[r2SCAN+D4] I2SeTh2 [R-3m]: volume of the unit cell (hexagonal axes) = 512.8 Å³, number of atoms in the cell = 15